r2SCAN+U run on GaV2O5 (P-1), (001) surface finished: anion-site hydrogen adsorption energy ΔE_ads = -0.83 eV
r2SCAN+U run on YTi₂O₅ (100) surface (Pmn2₁) finished: anion-site hydrogen adsorption energy ΔE_ads = 0.27 eV